Lu₃YSb₂Te₂ (#8) | SevenNet-0 (machine-learned potential) | lowest optical phonon at the zone centre (negative if imaginary): 38.85 cm⁻¹
Ca₄LiB₃N₆ (#229) | GGA-PBEsol | lowest optical phonon at the zone centre (negative if imaginary): 138.8 cm⁻¹ | mean lattice thermal conductivity at 300 K: 4.547 W/(m K) | mean lattice thermal conductivity at 300 K with a single isotope of each element: 4.593 W/(m K)
Lu₂O₂Te (#164), under biaxial strain of +0.5% in the (10-10) plane | GGA-PBEsol | lowest optical phonon at the zone centre (negative if imaginary): 97.38 cm⁻¹
CdK₂O₂ (#139) | PBEsol+D3 | lowest optical phonon at the zone centre (negative if imaginary): 72.09 cm⁻¹
PbSr₂ (#225) | r²SCAN | lowest optical phonon at the zone centre (negative if imaginary): 90.55 cm⁻¹ | mean lattice thermal conductivity at 300 K: 2.900 W/(m K) | mean lattice thermal conductivity at 300 K with a single isotope of each element: 2.908 W/(m K)
Ag₂CsCl₃ (#71) | GGA-PBEsol | lowest optical phonon at the zone centre (negative if imaginary): 28.85 cm⁻¹ | mean electronic relative permittivity: 3.859 | long-wavelength refractive index (mean over directions): 1.964
SnCuY₂ (#123), in the unit cell of Y₂AgSn | GGA-PBEsol | lowest optical phonon at the zone centre (negative if imaginary): 18.28 cm⁻¹
MoTi₄ZrN₆ (#156) | PET-OMAD-S (machine-learned potential) | lowest optical phonon at the zone centre (negative if imaginary): 100.2 cm⁻¹
BiRuTiLi (#216) | GGA-PBEsol | lowest optical phonon at the zone centre (negative if imaginary): 171.2 cm⁻¹ | birefringence (extraordinary less ordinary index): 0.000
KBr₂ (#12), under biaxial strain of +1.5% in the (100) plane | AM05 | lowest optical phonon at the zone centre (negative if imaginary): 25.80 cm⁻¹
SnPbS₂ (#38) | r²SCAN+rVV10 | lowest optical phonon at the zone centre (negative if imaginary): -91.75 cm⁻¹
AlTlSb2 (I-42d), on the lattice of AlTlBi2 | GGA-PBEsol | lowest optical phonon at the zone centre (negative if imaginary): 36.00 cm⁻¹